Computed values

1. fcc Pt (110) with a cubic Co2MnSi (110) overlayer: r2SCAN+rVV10 work of separation 4.70 J/m², shortest distance across 2.45 Å, contact potential -0.647 eV